DFT results

According to HSE06, rhombohedral Sr2BiSbO6 (space group R-3) has a cell volume V (hexagonal axes) of 443.6 Å³ and a number of formula units Z of 3.

At the r2SCAN+D3(BJ) level, trigonal VW3S3Se5 (space group P3m1) shows a conventional cell volume (12 atoms) of 232.9 Å³.

According to r2SCAN+D4, GeAs2Te4 (space group R-3m) has a volume of the unit cell (hexagonal axes, Z = 3) of 580.4 Å³ and a volume per atom of 27.64 Å³.

According to PBEsol, rhombohedral Ti-W compound Ti2W3 (space group R-3m) has a unit-cell volume (hexagonal axes, Z = 3) of 234.2 Å³.

At the PBEsol level, monoclinic lanthanum tungsten nitride LaWN2 (space group C2/m) (remark: doubtful: it relaxed to a cell whose proportions differ from the given one's by over 8%) shows a conventional cell volume of 112.1 Å³ and a number of atoms in the cell of 8.

According to r2SCAN, KNaTeS2 (space group Cmc21) has a unit cell volume of 537.4 Å³, a number of atoms in the cell of 20 and a volume per atom of 26.87 Å³.

At the PET-OMAD-S (machine-learned potential) level, hexagonal Mg-Cd-Cu-Al compound MgCdCu3Al (space group P6_3mc) shows a unit cell volume (Z = 2) of 172.9 Å³ and a volume per atom of 14.41 Å³.

According to r2SCAN+U, triclinic iron titanium oxide Fe4Ti2O9 (space group P-1) has a volume of the unit cell (Z = 2) of 313.2 Å³.

According to PET-OMat-S (machine-learned potential), Ti3Rh3Pt3Cu2Pd (space group P-1) has a cell volume (Z = 1) of 172.6 Å³.

At the r2SCAN+rVV10 level, C6H2Br2ClF (space group P21/c) shows a unit-cell volume of 726.2 Å³ and a number of formula units Z of 4.

At the SevenNet-l3i5 (machine-learned potential) level, monoclinic MoReC2Se2 (space group P2/m) shows a unit cell volume (Z = 1) of 93.77 Å³.

At the PBEsol level, tetragonal Sr-Rh-Ga compound SrRhGa (space group P4/nmm) shows a cell volume V (Z = 2) of 139.2 Å³ and a volume per atom of 23.20 Å³.